Simulation summary

Task: estimate the DFT-PBEsol result for hexagonal SrIn6Zn4 (space group P-6m2).
Answer: unit cell volume (11 atoms) 247.1 Å³ and volume per atom 22.46 Å³

Task: estimate the MACE-MPA-0+D3(BJ) (machine-learned potential) result for triclinic HgMg2ZnS2Te2 (space group P1).
Answer: unit cell volume 216.7 Å³ and number of formula units Z 1

Task: estimate the PET-OMAD-S (machine-learned potential) result for hexagonal Cd4Ca4As3PCl4 (space group P-6m2).
Answer: unit cell volume 438.9 Å³ and number of formula units Z 1

Task: estimate the PET-OMAD-S (machine-learned potential) result for Sr2AlSbO6 (space group Fm-3m).
Answer: unit cell volume (40 atoms) 469.6 Å³

Task: estimate the PET-OMat-S (machine-learned potential) result for L10 CoPt (space group P4/mmm).
Answer: unit cell volume 26.89 Å³ and number of formula units Z 1

Task: estimate the r2SCAN+rVV10 result for monoclinic CuTiSbS4 (space group C2/m).
Answer: unit cell volume (Z = 4) 671.2 Å³

Q: What does DFT-r2SCAN give for rhombohedral W9Os2C7 (space group R-3m)?
A: The unit cell volume (hexagonal axes) is 618.3 Å³, the number of formula units Z is 3 and the volume per atom is 11.45 Å³.

Task: estimate the DFT-HSE06 result for cubic Mg4La4Zn3CdIn4 (space group P-43m).
Answer: unit cell volume 402.8 Å³ and number of formula units Z 1

Q: What does DFT-HSE06 give for hexagonal Ni7Au2 (space group P-62m) (remark: doubtful)?
A: The unit cell volume (Z = 1) is 120.5 Å³ and the volume per atom is 13.39 Å³.

Task: estimate the DFT-r2SCAN result for K2Sc2As2O (space group I4/mmm).
Answer: unit cell volume 322.0 Å³ and number of atoms in the cell 14

Q: What does DFT-r2SCAN give for KCo2As2 (space group I4/mmm)?
A: The unit cell volume (Z = 2) is 191.3 Å³ and the volume per atom is 19.13 Å³.

Task: estimate the AM05 result for orthorhombic RbKBr2F2 (space group Cmcm).
Answer: unit cell volume 630.4 Å³, number of atoms in the cell 24 and volume per atom 26.27 Å³

Q: What does DFT-HSE06 give for monoclinic Mg6Se5S (space group C2/m)?
A: The unit cell volume (Z = 2) is 477.8 Å³ and the volume per atom is 19.91 Å³.

Q: What does BEEF-vdW give for NiCu2Al4 (space group Cmmm)?
A: The unit cell volume is 198.3 Å³, the number of formula units Z is 2 and the volume per atom is 14.16 Å³.

Q: What does DFT (LDA) give for orthorhombic YNiCu (space group Pmma)?
A: The unit cell volume (Z = 2) is 99.52 Å³ and the volume per atom is 16.59 Å³.

Q: What does DFT-r2SCAN give for tetragonal Ba2Ir3CuSb4 (space group P-4m2)?
A: The unit cell volume is 233.2 Å³ and the number of formula units Z is 1.